1. triclinic C2 Li2 N2 S1 Se1 (P1), 56% unlike-species pairs, P1 ordering: SevenNet-0 (machine-learned potential) energy relative to the Pm ordering 0.130 meV/atom